According to r²SCAN+rVV10, PtTe₂F (C2/m) has a cell volume (Z = 4) of 361.3 Å³ and a volume per atom of 22.58 Å³. According to PET-OMat-S (machine-learned potential), Ag12AlGa5 (P-62m) has a volume of the unit cell of 310.7 Å³ and a number of formula units Z of 1.